Q: What does a photodiode's simulation (drift-diffusion, with HSE06's gap and AMSET on r2SCAN's bands) give for Sr3La4O9 in No. 9?
A: The QE at 193 nm is 100 %.